First-principles data

r2SCAN gives YTa₂Fe₃ (space group No. 123) a site moments (Y) of -0.14 μB and a site moments (Ta) of -0.05 μB. r2SCAN gives Mn₂Fe₅Al (space group No. 139) a site moments (Al) of -0.14 μB. r2SCAN+U gives Mg₃₀CoCrO₃₂ (space group No. 123) a site moments (Co) of 1.84 μB and a site moments (Cr) of 2.47 μB. r2SCAN predicts that Na₃In₃RhO₈ (space group No. 166) has a site moments (Rh) of 0.59 μB.